Calculated properties

We ran Boltzmann equation in r2SCAN on PtSe [#131] (temperature: 300) and found that its directionally averaged lattice contribution to the thermal conductivity at 300 K (DFT, r2SCAN) is 37.9 W/(m K), its minimum over directions of the lattice thermal conductivity κl at 300 K from r2SCAN Boltzmann transport is 34.51 W/(m K), its highest-to-lowest directional ratio of lattice thermal conductivity κl at 300 K obtained by solving the BTE with r2SCAN force constants is 1.15, its average frequency-normalised phonon linewidth at 300 K (Boltzmann transport, r2SCAN) is 0.34 % and its ratio of coherence conductivity κc to total lattice thermal conductivity κL at 300 K (BTE with the r2SCAN functional) is 0.20 %.
We ran r²SCAN on La2MnGe3 [Pmm2] (remark: metallic, and in good metals electrons carry most of the heat) and found that its B/G is 1.65, its longitudinal sound velocity vL is 4.47 km s⁻¹, its transverse elastic wave velocity vt is 2.59 km s⁻¹, its average elastic wave velocity vm is 2.87 km s⁻¹, its Debye characteristic temperature is 298 K and its minimal lattice thermal conductivity (k_min) is 0.65 W/(m K).
We ran r2SCAN+rVV10 shifted to the HSE06 gap on C22H26O4 [P-1] and found that its static refractive index n(0) is 1.78, its clamped-ion dielectric permittivity ε(∞) is 3.17, its n at 589 nm is 1.86, its long-wavelength refractive-index anisotropy is 0.509, its 589 nm birefringence is 0.658 and its direct optical absorption onset E_onset at 1 μm⁻¹ is 3.60 eV.
When Li2MgI4 [Cmmm] is calculated with LAK, the volume per atom is 32.0 Å3/atom.
We ran r²SCAN on BaEu2Si3O10 [P21/m] and found that its convex hull distance ΔE_hull is 8 meV per atom, its cohesive energy is 6.25 eV/atom and its crystal density is 5.10 g/cm3.
We ran r2SCAN with HSE06 band edges on Fe₃Rh/ZrO₂ (remark: a learned potential made the glass; doubtful) and found that its EF − Ev at the interface is 3.51 eV.
We ran r²SCAN on Br₅ITl₆ [#12] and found that its r²SCAN energy gap without spin-orbit interaction is 2.34 eV.
When Au₂Mg₃Zn [#65] is calculated with PET-OMat-S (machine-learned potential) (remark: without LO-TO splitting), the maximum zone-center phonon frequency (no LO-TO splitting) is 255 1/cm.
When Ag4BiF10 [I4/m] is calculated with r²SCAN, the Curie temp. is 127 K, the magnetic transition temperature from mean-field theory (MFT) is 184 K, the TCW is 184 K and the magnon band width is 199 meV.
We ran r²SCAN on Co₂Rh₉Zn [#123] and found that its theoretical band gap is 0.00 eV.
When an isolated Zr solute atom in Ge₃NiSr [#107] is calculated with r²SCAN (remark: it replaces Sr), the solution energy at the solubility limit is 1.62 eV and the ΔV on adding the solute is -9.6 Å³ per solute atom.
When AsBi₄Ga₂In₃ [#160] is calculated with GGA-PBEsol, the bulk elastic modulus is 41 GPa.
When CrFeO₄Zn spinel [#74] is calculated with r2SCAN+U, the volume magnetization μ0M is 0.32 T.
We ran r²SCAN on L12 CrPd₃ [#221] (remark: metallic, and in good metals electrons carry most of the heat) and found that its B/G is 2.96, its longitudinal sound velocity vL is 4.85 km s⁻¹, its transverse elastic wave velocity vt is 2.34 km s⁻¹, its average elastic wave velocity vm is 2.63 km s⁻¹, its Debye characteristic temperature is 319 K and its minimal lattice thermal conductivity (k_min) is 0.88 W/(m K).
We ran r2SCAN+rVV10 on cubic AlSb (110) with a cubic YPt₂ (110) overlayer and found that its shortest distance across the interface is 2.41 angstrom and its potential step due to the interface dipole is -0.0565 eV.
We ran r²SCAN on Mg₆S₅Se [#12] and found that its temperature coefficient of the valence band edge at 300 K (fixed lattice) is 0.31 meV/K, its zero-point shift ΔE_VBM without lattice expansion is 129 meV and its electron–phonon renormalisation of the valence band maximum at 300 K with fixed lattice parameters is 181 meV.
When Au₂InO₄ [#88] is calculated with r²SCAN, the crystal density is 11.00 g/cm3, the average nearest-neighbor distance ⟨dNN⟩ is 2.097 angstrom, the a is 5.846 angstrom, the unit-cell edge length c is 10.12 angstrom and the average Au-site bond length (4 nearest neighbors) is 2.083 angstrom.
When MnO₅Ti₂ [#63] is calculated with HSE, the theoretical band gap is 2.83 eV.
When CuFO₃Ta [#2] is calculated with r²SCAN, the cohesive energy with SOC is 5.86 eV/atom.
When AgSeY₂ [#166] is calculated with r2SCAN+rVV10, the main component Vzz of the EFG tensor at Y is 0.02 ×10²¹ V/m², the main component Vzz of the EFG tensor at Ag is -8.83 ×10²¹ V/m², the (Vxx − Vyy)/Vzz at the Ag site is 0.00, the main component Vzz of the EFG tensor at Se is -0.33 ×10²¹ V/m² and the (Vxx − Vyy)/Vzz at the Se site is 0.00.
When ZrWMoO8 [R3] is calculated with r²SCAN, the shortest Mo–O bond length is 1.74 angstrom, the shortest W–O bond length is 1.75 angstrom and the shortest Zr–O bond length is 2.07 angstrom.
We ran r2SCAN+D3(BJ)-ATM on HfS₂Se₂Zr [#11] and found that its ΔHf is -1.72 eV/atom.
We ran r²SCAN on TiVAu [P4/nmm] and found that its N(EF) with SOC is 1.04 per eV per atom.
We ran r²SCAN on Ga₄Pd₂Pt₂Sr₃ [#164] and found that its electronic density of states at the Fermi level N(EF) is 0.51 per eV per atom.
When N vacancy in Zn2GeSiN4 [I-4] is calculated with HSE (remark: further charges may be stable), the charge-state transition level (+3/+1) referenced to the VBM is 0.57 eV, the charge-state transition level (+3/+1) under the CBM is 3.44 eV, the charge-state transition level (+1/0) referenced to the VBM is 3.13 eV, the charge-state transition level (+1/0) under the CBM is 0.87 eV, the charge-state transition level (0/−1) referenced to the VBM is 3.53 eV and the charge-state transition level (0/−1) under the CBM is 0.48 eV.
We ran r2SCAN+rVV10 on cubic cesium silver bismuth iodide and found that its volume per atom is 43.4 Å3/atom.
When hexagonal Ti (0001) with a tetragonal TaNi₂ (110) overlayer is calculated with r2SCAN+rVV10, the ideal work of separation (W_sep) is 4.70 J/m², the shortest distance across the interface is 2.37 angstrom and the Φ(TaNi₂) − Φ(Ti) is 0.216 eV.
We ran r2SCAN+SOC on Cs3KAg2H6 [P-3m1] and found that its r2SCAN+SOC band gap is 2.42 eV.
We ran r2SCAN+rVV10 with HSE06 band edges on an antimony substitutional on molybdenum (Sb_Mo) in epsilon-molybdenum trioxide and found that its ZPL energy for hole capture by the -1 charge state is 2.06 eV, its lattice reorganization energy λ (h⁺ capture, initial q = -1) is 0.92 eV, its mean phonon energy ħω for hole capture at q = -1 is 65 meV, its lower bound on the HR factor for hole capture at charge -1 is 14.2, its classical activation energy for non-radiative capture of a hole by the defect with charge -1 is 0.36 eV and its emission peak energy for radiative hole capture in charge state -1 is 1.15 eV.
When GaGe₂SrZn [#119] is calculated with HSE, the lowest ω_opt(Γ) (< 0 if imaginary) is 63.14 1/cm.
We ran HSE on K₃Na₂RbSb₂ [#156] and found that its ΔHf is -0.50 eV/atom.
We ran r²SCAN on Ca3ZnAl6O13 [R3m] and found that its orientationally averaged coefficient of linear thermal expansion αL at 300 K from fully quasiharmonic r²SCAN calculations is 2.2 ppm/K and its percentage of the positive CTE contribution offset by negative-Grüneisen modes at 300 K (r2SCAN) is 46 %.